DFT results

With PBEsol, we obtain for BCo2Ni (Pnma) a total magnetic moment of 2.44 μB/formula unit.

Calculations on Co2Hf3In3 (P-62m) with PBEsol yield a total magnetic moment of 0.00 μB/formula unit.

Calculations on Fe2CoZn (P4mm) with PBEsol (remark: another spin order may be lower) yield a total magnetic moment of 6.07 μB/formula unit.

With PBE, we obtain for manganese bismuth (P63/mmc) a total magnetic moment of 3.51 μB/formula unit.

With r²SCAN+rVV10, we obtain for Na3Pa2ScTe6 (C2/m) a total magnetic moment of 0.00 μB/formula unit.

Calculations on PtC (P21/m) with r²SCAN+rVV10 yield a total magnetic moment of 0.00 μB/formula unit.

Calculations on Be3Ta2Zn (P63/mmc) with r²SCAN+rVV10 yield a total magnetic moment of 0.00 μB/formula unit.

With r²SCAN+rVV10, we obtain for FeTaW6Se16 (Amm2) (remark: the magnetic order is undecided) a total magnetic moment of 1.00 μB/formula unit.

With r2SCAN, we obtain for Cr12Ga2S24Zn3 (I-4m2) a total magnetic moment of 12.00 μB/formula unit.

Calculations on Cr4MgMnSe8 (F-43m) with HSE06 yield a total magnetic moment of 17.00 μB/formula unit.

Calculations on ZnGeAs2 (Pna21) with r²SCAN+rVV10 yield a total magnetic moment of 0.00 μB/formula unit.

With r2SCAN, we obtain for cubic indium arsenide (F-43m) a total magnetic moment of 0.00 μB/formula unit.